Simulation summary

With PET-OMAD-S (machine-learned potential), we obtain for Pd₂Te₃ (R-3) a cell volume per atom of 23.5 Å3/atom. Calculations on Cu₂OSe (Cmcm) with r²SCAN yield a plasma frequency ωp of 3.50 eV, a root-mean-square Fermi velocity of 3.87 ×10⁵ m/s, an interconnect figure of merit ρλ of 16.5 ×10⁻¹⁶ Ω m², a minimum plasma energy ħω_p of 2.46 eV, a maximum plasma frequency of 4.27 eV and a product of bulk resistivity and mean free path (ρ0λ) along the optimal axis of 11.7 ×10⁻¹⁶ Ω m². With r²SCAN, we obtain for delafossite AgRhO₂ (R-3m) a highest phonon frequency ω_max of 642 cm⁻¹, a highest zone-center longitudinal optical phonon frequency of 642 cm⁻¹, an average phonon wavenumber of 347 cm⁻¹, a Debye temperature from the first moment of the phonon density of states of 665 K, a largest gap in the phonon spectrum of 72 cm⁻¹ and a zero-point energy of 64.5 meV per atom. With HSE06, we obtain for Cr on the Al site in Al₂TeSe₂ (I4₁md) (remark: further charges may be stable) an acceptor ionization energy (0/-) of 1.08 eV, a trap depth Ec − Et (0/-) of 2.20 eV, a trap level Et − Ev (-/2-) of 2.74 eV and a trap depth Ec − Et (-/2-) of 0.55 eV. With r²SCAN, we obtain for CaScIn₂ (Fm-3m) a Sc 3d orbital occupancy per atom of 1.8, a barycentre of the filled part of the Sc 3d band referenced to the Fermi energy of -1.58 eV, an In 5s orbital occupancy per atom of 1.4, a barycentre of the filled part of the In 5s band referenced to the Fermi energy of -5.70 eV, an In 5p orbital occupancy per atom of 2.6 and a barycentre of the filled part of the In 5p band referenced to the Fermi energy of -2.15 eV. Calculations on TiMnP (Pnma) with r²SCAN yield a logarithmic derivative of the magnetic moment with respect to volume of 2.46 and a bulk modulus (K) of 164 GPa. Calculations on Cs₃SbBr₆ (Fm-3m) with LDA (remark: doubtful: it includes the strain energy of another functional's geometry) yield a ΔHf of -1.53 eV/atom. Calculations on YPt4Ga2 (P42/mnm) with r²SCAN yield a ρλ along the worst axis of 28.0 ×10⁻¹⁶ Ω m². Calculations on La₂Mg₃Ru₂ (C2/m) with r²SCAN yield a nearest-neighbour spacing d(Ru–Ru) of 2.40 Å, a Mg–Ru nearest-neighbor distance of 2.75 Å and a La–Ru nearest-neighbor distance of 3.04 Å. With r²SCAN, we obtain for AuAl (C2/m) a ρ of 10.48 g/cm3, a signed distance to the hull of all other phases (positive above) of 56 meV per atom, an atomisation energy per atom of 3.86 eV/atom and a density of states at the Fermi level of 0.25 per eV per atom. Experimentally, AuAl (distorted MnP (B31) type, P21/m) has a density of 11 g/cm³ (X-ray density, Guinier X-ray diffraction). Calculations on Sr₂HgAsSb (Cmc2₁) (biaxially strained by +0.5% in the (001) plane) with BEEF-vdW yield an energy difference ΔE with respect to the unstrained lattice of 0.327 meV per atom and a direction-averaged in-plane stress σip (positive for tension) of 0.345 GPa. Calculations on a Zr₆O₁₁(100) slab (Pmm2) (Zr₃O₆ termination above Zr₃O₅, from the bulk band edges) with HSE06 yield a VBM depth below vacuum of 3.11 eV. Calculations on Ni₂Be₄Si (P6₃mc) with r²SCAN yield a cell volume per atom of 8.8 Å3/atom. Calculations on the InGa₃N₄ (010) [Cm] [wurtzite (11-20)]/AlInAs₂ (100) [P-4m2] [zincblende (110)] heterointerface with r2SCAN+rVV10 with HSE06 band edges yield an Ev(InGa₃N₄) - Ev(AlInAs₂) of -1.04 eV and an Ec(InGa₃N₄) - Ec(AlInAs₂) of -0.25 eV. Calculations on Ba₂Si₃O₈ (P2₁) (biaxially strained by -0.75% in the (001) plane) with PBEsol (remark: without LO-TO splitting) yield a maximum zone-center phonon frequency (no LO-TO splitting) of 1133 cm⁻¹. With r²SCAN, we obtain for Mn3Ni3AsP2 (P-62m) (remark: metallic, and in good metals electrons carry most of the heat) a bulk/shear modulus ratio of 2.01, a longitudinal speed of sound of 5.56 km s⁻¹, a shear wave velocity of 3.04 km s⁻¹, a mean sound velocity vm of 3.39 km s⁻¹, a θD of 434 K and a theoretical minimum κL of 1.2 W/m-K.